* Ti2FeRu2Rh3B2 (Pbam): r²SCAN conventional cell volume (20 atoms) 249.4 Å³
* HfZr3 (P-6m2, hexagonal): r²SCAN conventional cell volume 92.75 Å³, number of formula units Z 1
* ordered Cd0.5Zn0.5O (P-4m2, tetragonal): GGA-PBE conventional cell volume 116.2 Å³, number of atoms in the cell 8
* ordered Sn0.25Si0.75 (Pmn21, orthorhombic): WC conventional cell volume (8 atoms) 188.7 Å³
* CsFeS2 (Immm, orthorhombic): r²SCAN conventional cell volume (16 atoms) 474.2 Å³, volume per atom 29.64 Å³
* Sr2ZrHfO6 (Fm-3m, cubic): r²SCAN conventional cell volume (40 atoms) 564.7 Å³, volume per atom 14.12 Å³
* NbCu3Al2 (P63/mmc, hexagonal): HSE06 conventional cell volume 166.7 Å³, number of atoms in the cell 12, volume per atom 13.90 Å³
* Zn3N2 (Ia-3): HSE06 conventional cell volume 924.8 Å³, number of formula units Z 16
* Mo4IrPt2Ni (Amm2): GGA-PBEsol conventional cell volume 230.4 Å³, number of formula units Z 2
* La2Ni2Pd4B (I4/mmm, tetragonal): GGA-PBEsol conventional cell volume 287.8 Å³, number of formula units Z 2, volume per atom 15.99 Å³
* MnVSi2 (P21): GGA-PBEsol conventional cell volume (Z = 2) 96.85 Å³, volume per atom 12.11 Å³
* CdSiAs2 (cadmium silicon arsenide) (P-42c, tetragonal): r2SCAN+rVV10 conventional cell volume 379.7 Å³, number of atoms in the cell 16